Q: What does MS1 give for Mn2Ge (P63/mmc) (remark: doubtful)?
A: The volume of the unit cell (6 atoms) is 79.41 Å³.